DFT results

formula, space group, system, theory, remark, result
NZP-type SrTi₄(PO₄)₆, -, -, DFT-r2SCAN, -, distance to the convex hull 0.0 meV atom⁻¹; atomization energy per atom 5.97 eV atom⁻¹; crystallographic density D_x 3.11 g cm⁻³
NiRhP, P4/nmm, -, DFT-r2SCAN, -, phonon free energy at 50 K 43 meV atom⁻¹; phonon free energy at 100 K 41 meV atom⁻¹; phonon free energy at 200 K 28 meV atom⁻¹; phonon free energy at 298 K 5 meV atom⁻¹; phonon free energy at 600 K -106 meV atom⁻¹; phonon free energy at 1000 K -311 meV atom⁻¹
ZrGeO₄, #65, +1.5% (001) biaxial strain, DFT-r2SCAN, -, lowest Γ-point phonon frequency excluding acoustic modes (imaginary reported as negative) 148.6 cm⁻¹; mean clamped-ion dielectric constant 4.513; orientationally averaged refractive index in the long-wavelength limit 2.124
Ag₂CdO₄, #88, "C substituting for O, chemical potentials set by the host's decomposition products", r²SCAN with HSE06 band edges, -, formation energy with the Fermi level at midgap 7.43 eV
ErNiNpO₆, #163, -, r²SCAN+U, 4f levels left out, distance to the convex hull 40 meV atom⁻¹; crystallographic density D_x 8.02 g cm⁻³; net magnetic moment excluding 4f moments 0.00 μB per formula unit
Rb₂HgU₃S₈, #8, -, r²SCAN+rVV10, -, net μ_spin (SOC) 3.68 μB per formula unit
AgAsO₄, #15, calculated at 300 K, DFT-r2SCAN, -, median group velocity v_g of the heat carriers in the most thermally resistive direction 1.5 km s⁻¹; median heat-carrier lifetime in the least thermally conductive direction 21 ps
InGa₃N₄, #156, "missing Ga atom, 1b site at (1/3, 2/3, 0.26), chemical potentials set by the host's decomposition phases", r²SCAN with HSE06 band edges, -, energy of formation for net charge +1 with the electron chemical potential at the VBM 5.74 eV; energy of formation for net charge -1 with the electron chemical potential at the VBM 6.71 eV; energy of formation for net charge -2 with the electron chemical potential at the VBM 8.25 eV; energy of formation for net charge -3 with the electron chemical potential at the VBM 10.09 eV
MnPdGe, #189, -, DFT-r2SCAN, -, shear modulus G 34 GPa; Young modulus 93 GPa
MgSn₂Se₂Te, #156, -, PET-OMAD-S (machine-learned potential), -, lowest Γ-point phonon frequency excluding acoustic modes (imaginary reported as negative) 55.86 cm⁻¹
Ge5AsTe4, I4/mmm, "(110) surface, ending in Ge5AsTe4 over Ge5AsTe4", r²SCAN+rVV10, -, half the trace of the surface stress tensor (tensile positive) 0.3 N/m
TaV₂O₆, #1, -, r²SCAN+U and HSE06, -, static dielectric constant 16.5
"hexagonal Ru (101̄0)/β′-NbRu (110) interface, lattice match 2", -, -, r²SCAN+rVV10, -, W_sep 5.61 J m⁻²; d_min (film–substrate) 2.36 Å; V_CPD 0.414 eV
YMgSi₂, #141, -, DFT-r2SCAN, -, orbital-resolved DOS at E_F for Y 4d (eV⁻¹ per Y atom) 0.40; orbital-resolved DOS at E_F for Si 3p (eV⁻¹ per Si atom) 0.19
CsRb₂PdF₅, #127, -, DFT-r2SCAN, -, "single-axis rms displacement u_rms (Cs, 0 K) 0.051 Å; single-axis rms displacement u_rms (Rb, 0 K) 0.050 Å; single-axis rms displacement u_rms (Pd, 0 K) 0.041 Å; single-axis rms displacement u_rms (F, 0 K) 0.077 Å"
Ti₃Ru₄Si, #166, -, DFT-r2SCAN, -, average Bader volume of Ti 8.8 Å^3; average Bader volume of Ru 18.0 Å^3; average Bader volume of Si 12.5 Å^3
SmOsGe, I4/mmm, -, DFT-r2SCAN, -, enthalpy of formation -0.64 eV atom⁻¹
YSF, R-3m, -, DFT-r2SCAN, -, B/G 2.24; longitudinal wave speed c_L 5.76 km s⁻¹; sound velocity v_T (shear mode) 3.05 km s⁻¹; average speed of sound 3.41 km s⁻¹; T_D 377 K; minimum lattice contribution to the thermal conductivity 0.91 W m⁻¹ K⁻¹
Ca₂PbCuF₈, #2, -, DFT-r2SCAN, -, hole effective mass m_h* at 7° from [010] 2.1 m_e; m* of holes at 12° from the normal to (100) 3.5 m_e; hole effective mass at 11° from the c axis 4.4 m_e
Y₄C₇, #14, calculated at 600 K, DFT-r2SCAN, -, frequency at 50% cumulative lattice thermal conductivity for 100 nm grains 77 cm⁻¹; frequency at 90% cumulative lattice thermal conductivity for 100 nm grains 210 cm⁻¹
CsTl₂Fe₃O₆, #150, -, DFT-HSE06, -, calculated energy gap 3.36 eV
IrCo₂NiGa₄, #166, -, DFT-HSE06, doubtful, enthalpy of formation -0.44 eV atom⁻¹
Ca₂YCu₂Si₂S, #166, -, DFT-PBEsol, -, intrinsic resistivity at 300 K 21.5 μΩ cm
Ta₃Fe, #11, -, DFT-r2SCAN, -, Fe spin moment magnitude (with SOC) 0.58 μ_B; net μ_spin (SOC) 0.27 μB per formula unit
NaZrVO₅, #15, -, DFT-r2SCAN, -, distance to the convex hull 31 meV atom⁻¹; atomization energy per atom 6.14 eV atom⁻¹; crystallographic density D_x 3.65 g cm⁻³
YPdAgAu, F-43m, -, DFT-r2SCAN, -, imaginary part of the interband dielectric function at 0.5 eV 80; imaginary part of the interband dielectric function at 0.75 eV 98; imaginary part of the interband dielectric function at 1 eV 34; imaginary part of the interband dielectric function at 1.25 eV 15; imaginary part of the interband dielectric function at 1.5 eV 7.4; imaginary part of the interband dielectric function at 2 eV 2.8
U₂O₂Te, #139, -, DFT-r2SCAN, -, average Bader volume of U 20.6 Å^3; average Bader volume of O 12.3 Å^3; average Bader volume of Te 36.6 Å^3
Pd2AgTl, P4/mmm, -, DFT-r2SCAN, -, ħω_p 3.83 eV; root-mean-square Fermi velocity 7.80 ×10⁵ m/s; interconnect figure of merit ρλ 27.6 ×10⁻¹⁶ Ω m²; minimum plasma frequency 3.42 eV; max. plasma freq. 4.53 eV; ρλ product along the best axis 20.4 ×10⁻¹⁶ Ω m²
YRu₂GeC, #63, -, DFT-HSE06, -, V/N 15.4 Å^3/atom
Ag₅Rh₂F₁₂, #12, -, r²SCAN shifted to the HSE06 gap, -, "n(589 nm) at 7° from the b axis 1.11; n (λ = 589 nm, E nearly ⊥ ab) 2.02; refractive index n at 4° from [100] (λ = 589 nm) 2.94"
triclinic WO3, P-1, "S on O's site, site 2i at 0.22 0.03 1.01, in the growth that favours it most", r²SCAN with HSE06 band edges, further charges may be stable, energy of formation for net charge +4 with the electron chemical potential at the VBM -7.38 eV; energy of formation for net charge +3 with the electron chemical potential at the VBM -4.98 eV; energy of formation for net charge +2 with the electron chemical potential at the VBM -2.99 eV; energy of formation for net charge 0 with the electron chemical potential at the VBM 1.67 eV
SrNi₂Rh, #166, -, DFT-r2SCAN, -, unscreened plasma energy of the conduction electrons 3.18 eV; lowest bare plasma energy over all polarisations 1.50 eV; lowest plasmon energy 7.37 eV; localised surface plasmon Q factor (−ε_1/ε_2) for 633 nm light 0.44; percentage of solar radiation absorbed by an opaque slab 42 %